Simulation summary

r2SCAN+rVV10 run on Cs3NaAu [Cmcm, #63] finished: theoretical density = 3.15 g/cm³, energy relative to competing phases = 33 meV/atom, cohesive energy of the solid = 1.56 eV atom⁻¹, density of states at the Fermi level = 0.60 per eV per atom
r2SCAN+rVV10 run on a-La19.7Ba9.9Al7Ti4.5O58.9 (remark: a learned potential made the glass) finished: density (d) = 5.352 g/cm³, tensile modulus = 60.388 GPa, cation coordination number (mean) = 5.877, average bond distance = 2.410 Å, formation energy = -3.449 eV atom⁻¹
r2SCAN+rVV10 run on orthorhombic LaScO3 finished: theoretical density = 5.83 g/cm³, energy relative to competing phases = -72 meV/atom, cohesive energy of the solid = 7.30 eV atom⁻¹ [experimental value: density 5.786 g/cm³ (perovskite, from unit-cell volume)]
r2SCAN+U run on MnRhO3 [P6_3/mmc, #194] finished: theoretical density = 6.48 g/cm³
r2SCAN+rVV10 run on Hg4SiO4 [I41/a] finished: theoretical density = 9.71 g/cm³, cohesive energy of the solid = 3.34 eV atom⁻¹
PBEsol run on Dy2CuAu [Fm-3m] finished: theoretical density = 11.37 g/cm³, mean nearest-neighbour distance = 3.028 Å, a-axis lattice constant = 6.993 Å, Dy-site bond length averaged over the 8 nearest neighbours = 3.028 Å
r2SCAN run on Ba3Nb2CrO9 [P-3m1, #164] finished: theoretical density = 6.610 g/cm³, mean nearest-neighbour distance = 2.180 Å, a-axis lattice constant = 5.727 Å, lattice parameter c = 7.021 Å, average distance between Nb and its 6 nearest neighbours = 2.027 Å
r2SCAN+rVV10 run on a-Hf27.2Al11.1O43.2N18.5 (remark: a learned potential made the glass) finished: mass per unit volume = 8.45 g/cm³
r2SCAN+rVV10 run on Cr4Sb2P3 [C2/m, #12] finished: theoretical density = 5.77 g/cm³, energy relative to competing phases = 111 meV/atom, cohesive energy of the solid = 3.78 eV atom⁻¹, density of states at the Fermi level = 0.35 per eV per atom
r2SCAN+rVV10 run on Ga2SnTe [I-42d, #122] finished: theoretical density = 5.43 g/cm³, energy relative to competing phases = 41 meV/atom, cohesive energy of the solid = 3.18 eV atom⁻¹
r2SCAN run on BaSrCu2S3 [C2/m, #12] finished: theoretical density = 4.74 g/cm³, energy relative to competing phases = 52 meV/atom, cohesive energy of the solid = 4.39 eV atom⁻¹
r2SCAN run on wurtzite-derived Mg2SbN3 finished: theoretical density = 4.35 g/cm³, energy relative to competing phases = -14 meV/atom, cohesive energy of the solid = 3.92 eV atom⁻¹
PBE0 run on Y7GeSi8O27N [P1, #1] finished: theoretical density = 4.11 g/cm³, energy relative to competing phases = 68 meV/atom
r2SCAN+U run on Mg13Ni4VO18 [C2, #5] finished: theoretical density = 4.41 g/cm³, energy relative to competing phases = 34 meV/atom
r2SCAN run on FePd2Pt5 [I4/mmm, #139] finished: theoretical density = 17.33 g/cm³, energy relative to competing phases = -11 meV/atom, cohesive energy of the solid = 5.35 eV atom⁻¹, density of states at the Fermi level = 0.79 per eV per atom
r2SCAN+rVV10 run on GaNbSbO5 [C2/c, #15] finished: theoretical density = 5.93 g/cm³, energy relative to competing phases = 66 meV/atom, cohesive energy of the solid = 5.57 eV atom⁻¹
r2SCAN+rVV10 run on Cs4Te3S3 [P1] finished: theoretical density = 4.42 g/cm³, energy relative to competing phases = 15 meV/atom, cohesive energy of the solid = 2.98 eV atom⁻¹
r2SCAN run on Ca3RuO6 [R-3, #148] finished: theoretical density = 3.86 g/cm³, energy relative to competing phases = 10 meV/atom, cohesive energy of the solid = 5.37 eV atom⁻¹, density of states at the Fermi level = 0.48 per eV per atom
r2SCAN run on Th5CdAlAs3 [Amm2, #38] finished: theoretical density = 9.09 g/cm³, energy relative to competing phases = 76 meV/atom, cohesive energy of the solid = 5.29 eV atom⁻¹, density of states at the Fermi level = 0.78 per eV per atom
r2SCAN+rVV10 run on Mo5Cr11 [Pm, #6] finished: theoretical density = 8.00 g/cm³, energy relative to competing phases = 115 meV/atom, cohesive energy of the solid = 4.34 eV atom⁻¹, density of states at the Fermi level = 0.238 per eV per atom
r2SCAN+rVV10 run on SnSb2Te3 [P-3m1, #164] finished: theoretical density = 6.47 g/cm³, energy relative to competing phases = 23 meV/atom, cohesive energy of the solid = 2.91 eV atom⁻¹, density of states at the Fermi level = 0.50 per eV per atom
r2SCAN run on BaSnO2 [P2_1/c, #14] finished: theoretical density = 6.04 g/cm³, energy relative to competing phases = 89 meV/atom, cohesive energy of the solid = 4.94 eV atom⁻¹
r2SCAN+rVV10 run on a-ITZO (In:Zn:Sn = 72:16:12) (remark: a learned potential made the glass) finished: density (d) = 6.765 g/cm³, tensile modulus = 112.456 GPa, cation coordination number (mean) = 5.474, average bond distance = 2.129 Å, formation energy = -1.757 eV atom⁻¹
r2SCAN+rVV10 run on SnVPt2Se8 [P2/m, #10] finished: theoretical density = 7.388 g/cm³, mean nearest-neighbour distance = 2.535 Å, a-axis lattice constant = 6.478 Å, b lattice parameter = 3.705 Å, lattice parameter c = 11.16 Å, angle between the a and c axes of the conventional cell = 90.21 deg
r2SCAN run on molybdenum-nickel-phosphorus amorphous alloy (60 at.% Mo, 21 at.% Ni and 19 at.% P) (remark: a learned potential made the glass) finished: density (d) = 8.976 g/cm³, mean coordination number ⟨r⟩ = 12.113, average bond distance = 2.718 Å, formation energy = -0.104 eV atom⁻¹
HSE06 run on PbZrS3 [Pm-3m, #221] finished: theoretical density = 5.344 g/cm³, mean nearest-neighbour distance = 2.690 Å, a-axis lattice constant = 4.968 Å, S-site bond length averaged over the 2 nearest neighbours = 2.484 Å
r2SCAN run on In3Se4 [P-3m1, #164] finished: theoretical density = 5.34 g/cm³, energy relative to competing phases = 10 meV/atom, cohesive energy of the solid = 3.15 eV atom⁻¹
r2SCAN+rVV10 run on a-Si24.3Al8.8B2.1O64.9 (remark: a learned potential made the glass) finished: density (d) = 2.295 g/cm³, tensile modulus = 68.901 GPa, cation coordination number (mean) = 3.972, average bond distance = 1.640 Å, formation energy = -2.961 eV atom⁻¹
r2SCAN+rVV10 run on a-Al21.5Zr11.4Si6.3O47.5N13.4 (remark: a learned potential made the glass) finished: density (d) = 3.897 g/cm³, tensile modulus = 148.916 GPa, cation coordination number (mean) = 4.925, average bond distance = 1.928 Å, formation energy = -2.836 eV atom⁻¹
r2SCAN+rVV10 run on amorphous Si88Y12 oxide (remark: a learned potential made the glass) finished: density (d) = 2.535 g/cm³, tensile modulus = 58.364 GPa, cation coordination number (mean) = 4.176, average bond distance = 1.720 Å, formation energy = -3.038 eV atom⁻¹
r2SCAN run on Mn3FeAs4 [P-3m1, #164] finished: theoretical density = 6.35 g/cm³, energy relative to competing phases = 31 meV/atom, cohesive energy of the solid = 3.56 eV atom⁻¹, density of states at the Fermi level = 0.66 per eV per atom
r2SCAN run on YIn3S6 [P2_1/m, #11] finished: theoretical density = 4.78 g/cm³, energy relative to competing phases = 35 meV/atom, cohesive energy of the solid = 4.04 eV atom⁻¹ [experimental value: YIn3S6 (orthorhombic, Pbam): density 4.38 g/cm³ (directly measured density)]